Computed values

At the DFT-PBEsol level, BaCaF₂ (space group R-3m, #166) shows an elastic constant C44 of 19.60 GPa, a Poisson's ratio (Hill average) of 0.310, a longitudinal speed of sound in a polycrystal of 4.301 km/s, a transverse speed of sound in a polycrystal of 2.256 km/s and an elastic Debye temperature of 255.1 K.
At the DFT-r2SCAN level, Eu-151 Mossbauer data on EuBi₂O₄Cl (space group P4/mmm, #123) shows an isomer shift against EuF3 (Eu) of 1.5 mm/s.
According to DFT-r2SCAN, NbO(PO₄) (space group Pna2₁, #33) has a rms displacement along one axis at 0 K (Nb) of 0.033 Å, a rms displacement along one axis at 0 K (P) of 0.038 Å and a rms displacement along one axis at 0 K (O) of 0.063 Å.
At the PET-OMAD-S (machine-learned potential) level, Ba2CaB2O6 (space group R-3m) shows a lowest optical phonon at the zone centre (negative if imaginary) of 50.96 cm⁻¹.
At the DFT-r2SCAN level, a (102)-oriented surface of TiVAl₂ (space group P4/mmm, #123) shows a surface energy of 1.70 J/m².
According to r²SCAN+rVV10, Ba₂InBi₂ (space group Cmc2₁, #36) has a reflectance (450 nm) of 44 %, a reflectance (550 nm) of 40 %, a reflectance (633 nm) of 38 % and a reflectance (650 nm) of 37 %.
According to r²SCAN+rVV10, RbKPdSe2 (space group Imm2) has an electrons per atom (filled shells, Se 4p) of 4.9 and a band centre from the valence band top (filled shells, Se 4p) of -2.06 eV.
At the MACE-MPA-0 (machine-learned potential) level, La2YNi2 (space group Cmmm) (remark: without LO-TO splitting) shows a highest zone-center phonon frequency of 136 cm⁻¹.
According to DFT-r2SCAN, Os-189 Mossbauer data on TlCr₂OsO₈ (space group Cmmm, #65) has an isomer shift against a source of ¹⁸⁹Ir (Os) of -1.09 mm/s.
At the DFT-PBEsol level, SrLaRu₂Si₂ (space group P4mm, #99) shows a density of states within about 0.2 eV of the Fermi level of 0.711 states/eV per atom, a shear modulus (Hill average) of 39.49 GPa, a Young's modulus (Hill average) of 95.86 GPa, an elastic constant C11 of 180.1 GPa, an elastic constant C12 of 67.28 GPa and an elastic constant C13 of 29.40 GPa.
According to r²SCAN+U, orthorhombic La₄Ni₃O₁₀ (space group Cmce, #64) has a reflectance (450 nm) of 12 %, a reflectance (550 nm) of 11 %, a reflectance (633 nm) of 10 % and a reflectance (650 nm) of 11 %.
According to DFT-r2SCAN, NaAcMo₂O₈ (space group I-4, #82) has a mean Bader charge (Na) of 0.91 e, a mean Bader charge (Ac) of 2.42 e, a mean Bader charge (Mo) of 2.75 e and a mean Bader charge (O) of -1.10 e.
At the r²SCAN+rVV10 level, KSbOSe (space group Cc, #9) shows a quadrupole coupling size (Sb) of 414 MHz, a highest NQR line (Sb) of 121 MHz, a field gradient Vzz (O) of -9.02 ×10²¹ V/m², a field gradient's asymmetry (O) of 0.83, a quadrupole coupling size (O) of 5.58 MHz and a highest NQR line (O) of 1.52 MHz.
At the r²SCAN+rVV10 level, Fd-3m Si(111)/P-3m1 CaI₂(0001) shows a shortest distance across of 3.75 Å.
At the r²SCAN+U level, Zn2MnSiO4(OH)2 (space group P21/c) shows an elastic constant (C46) of 6.9 GPa.
At the r²SCAN+rVV10 with HSE06 band edges level, interstitial S in HgCd2S3 (space group Cc) (in the growth that favours it most) shows a formation energy with Fermi level at valence band top (charge +4) of 1.06 eV, a formation energy with Fermi level at valence band top (charge +3) of 0.67 eV, a formation energy with Fermi level at valence band top (charge +2) of 0.55 eV, a formation energy with Fermi level at valence band top (charge +1) of 0.87 eV and a formation energy with Fermi level at valence band top (charge 0) of 1.47 eV.
At the r²SCAN+U level, Mn₃Nb₆O₁₁ (space group P-3m1, #164) shows a shear modulus of 77 GPa and a Young's modulus of 203 GPa.
At the rev-vdW-DF2 level, Ag₂ZnGeTe₄ (space group I-42m, #121) (remark: without LO-TO splitting) shows a highest zone-center phonon frequency of 204 cm⁻¹.
According to r²SCAN+U shifted to the HSE06 gap, CaV₂(HPO₄)(PO₄)₂ (space group P2₁/c, #14) has a refractive index at 589 nm (nearly perpendicular to the ab plane) of 1.76, a refractive index at 589 nm (along b) of 1.78 and a refractive index at 589 nm (at 4° from a) of 1.84.
According to r²SCAN+U, BiCoSbO₆ (space group P4₂nm, #102) has an elastic constant (C11) of 211 GPa, an elastic constant (C12) of 144 GPa, an elastic constant (C13) of 126 GPa, an elastic constant (C33) of 362 GPa, an elastic constant (C44) of 75.8 GPa and an elastic constant (C66) of 165 GPa.
At the HSE06 + SOC level, hole carriers in Ca₄GeP₄ (space group P4₂/nmc, #137) shows a Seebeck coefficient at 600 K (doping 1e+18 per cm³) of 650 μV/K, a Seebeck coefficient at 600 K (doping 1e+19 per cm³) of 456 μV/K, a Seebeck coefficient at 600 K (doping 1e+20 per cm³) of 263 μV/K and a Seebeck coefficient at 600 K (doping 1e+21 per cm³) of 105 μV/K.
According to PET-MAD-S 1.6 (machine-learned potential), ZrTiZnGa (space group I-4m2, #119) has a bulk modulus of 105 GPa.
According to DFT-HSE06, SrSnO2 (space group Pmmn) has a theoretical band gap of 1.81 eV.
According to r²SCAN+rVV10 with HSE06 band edges, the P-6m2 MoP(10-10)/Pmn2₁ Cu₂CdSiS₄(010) interface, fit 3 (remark: this method failed a lab check: a barrier's change between two metals on one substrate) has an electron barrier of 1.44 eV and a hole barrier of 0.914 eV.